Calculated properties

Q: What does isotropic Eliashberg theory in PBEsol give for La2YMg2 (space group R-3m)?
A: The superconducting critical temperature Tc from the isotropic Eliashberg equations is 0.5 K.